Calculated properties

[PBEsol] AgAuAl2S4 in P2221: formation energy per atom = -0.68 eV atom⁻¹
[r2SCAN+D3(BJ)] HfTi₂Te₆ in P3̄1m: formation energy per atom = -0.87 eV atom⁻¹
[r²SCAN] Zr₂RhZn in P4/mmm: formation energy per atom = -0.52 eV atom⁻¹
[r²SCAN] V7Ru in Im-3m: formation energy per atom = -0.18 eV atom⁻¹
[r²SCAN] Mg₆Ir₂Cu in P3̄m1: formation energy per atom = -0.25 eV atom⁻¹
[MS1] SrPdO₃ in P6₃mc: formation energy per atom = -1.63 eV atom⁻¹
[r²SCAN] Sr₂CaPtO₆ in P2₁/c: formation energy per atom = -2.16 eV atom⁻¹
[r²SCAN] Mg₄Ga₂SiB₂ in P6̄m2: formation energy per atom = -0.03 eV atom⁻¹